DFT results

Compound & Space group & Functional & Remark & Result \\
\hline
Cr$_3$Fe$_2$O$_{12}$ & P2$_1$/c, #14 & LDA+U & not the ground state; doubtful: the cell isn't fully relaxed & cell volume V (Z = 4) 896.3 Å³ \\
Cu$_3$Mg$_2$O$_5$ & Imm2, #44 & MACE-MPA-0 (machine-learned potential) & - & cell volume V 239.3 Å³; number of atoms in the cell 20; volume per atom 11.96 Å³ \\
Pb$_4$TeS$_3$ & Pm$\bar{3}$m, #221 & LDA & - & cell volume V 212.0 Å³; number of formula units Z 1; volume per atom 26.51 Å³ \\
Ca3Pd4Ge4 & I-43m & r2SCAN & - & cell volume V (22 atoms) 455.4 Å³ \\
Ni$_7$Hf$_2$Si$_5$ & I4/mmm, #139 & r2SCAN & - & cell volume V (Z = 2) 349.4 Å³ \\
Heusler SnCo$_2$Zr & - & PET-OMat-S (machine-learned potential) & - & cell volume V (16 atoms) 249.7 Å³ \\
NdYCrN4 & P21/m & r2SCAN & - & cell volume V (Z = 2) 195.9 Å³; volume per atom 13.99 Å³ \\
C$_6$H$_8$Cl$_4$Hg$_2$N$_2$ & P$\bar{1}$, #2 & r2SCAN+D3(BJ) & - & cell volume V 302.3 Å³; number of formula units Z 1 \\
orthorhombic lanthanum tantalate & - & r2SCAN & - & cell volume V 329.1 Å³; number of atoms in the cell 24; volume per atom 13.71 Å³ \\
Ga$_2$Ir$_2$TaTiLi$_2$ & P$\bar{4}$m2, #115 & r2SCAN & - & cell volume V (Z = 1) 113.3 Å³ \\
In3AlSb4 & P-43m & HSEsol & - & cell volume V (8 atoms) 259.9 Å³ \\
GaAg$_2$BSe$_3$S & P1, #1 & PBEsol & - & cell volume V (Z = 1) 163.1 Å³ \\
zinc-blende beryllium sulfide & F$\bar{4}$3m, #216 & PET-MAD-S 1.6 (machine-learned potential) & - & cell volume V 115.4 Å³; number of formula units Z 4 \\
Ir$_2$TaMg & Fm$\bar{3}$m, #225 & LDA & - & cell volume V 239.1 Å³; number of formula units Z 4 \\
Ni$_6$ZrSb & P4/mmm, #123 & PBEsol & - & cell volume V 100.3 Å³; number of formula units Z 1; volume per atom 12.54 Å³ \\
LiCuGa2S4 & I-4 & HSEsol & - & cell volume V 300.8 Å³; number of atoms in the cell 16; volume per atom 18.80 Å³ \\
InNi$_2$Nd$_2$ & Immm, #71 & r2SCAN & - & cell volume V (10 atoms) 214.0 Å³; volume per atom 21.40 Å³ \\
perovskite potassium zinc fluoride & Pm$\bar{3}$m, #221 & PBE & - & cell volume V (5 atoms) 70.04 Å³ \\
VTa$_2$B$_6$ & R$\bar{3}$m, #166 & r2SCAN & - & cell volume V (hexagonal axes, Z = 3) 236.7 Å³ \\
ZnCaO$_2$ & Cmcm, #63 & HSE06 & - & cell volume V 199.1 Å³; number of formula units Z 4; volume per atom 12.45 Å³ \\
CuS & F-43m & PBEsol & - & cell volume V (8 atoms) 134.6 Å³ \\
KBe2ScF8 & C2/m & r2SCAN & - & cell volume V 344.6 Å³; number of formula units Z 2 \\
In$_8$Rh$_4$Ca & I4/mmm, #139 & r2SCAN & - & cell volume V (Z = 2) 513.2 Å³ \\
Au$_2$HgGeTe$_2$Se$_2$ & C2, #5 & r2SCAN+rVV10 & - & cell volume V 438.9 Å³; number of formula units Z 2; volume per atom 27.43 Å³ \\
PtVSSe$_3$ & P3m1, #156 & r2SCAN+D3(BJ) & - & cell volume V 120.7 Å³; number of formula units Z 1 \\
Ru$_2$CeBP & Cmcm, #63 & PBEsol & - & cell volume V 300.7 Å³; number of formula units Z 4 \\
AgKTe & P$\bar{6}$2m, #189 & SevenNet-l3i5 (machine-learned potential) & - & cell volume V (Z = 3) 259.7 Å³ \\
Ga$_2$AlB$_2$P$_5$ & Imm2, #44 & r2SCAN & - & cell volume V (20 atoms) 330.8 Å³ \\
rock-salt ZrO & Fm-3m & r2SCAN & - & cell volume V (Z = 4) 95.68 Å³ \\
Mg$_4$SiGe & R$\bar{3}$m, #166 & PET-OMat-S (machine-learned potential) & - & cell volume V (hexagonal axes) 390.6 Å³; number of formula units Z 3; volume per atom 21.70 Å³ \\
Co3Ag2Cu2 & C2/m & MACE-MPA-0 (machine-learned potential) & - & cell volume V 188.5 Å³; number of atoms in the cell 14; volume per atom 13.46 Å³ \\
AgNiSr$_3$ & C2/m, #12 & r2SCAN & - & cell volume V (Z = 4) 714.1 Å³ \\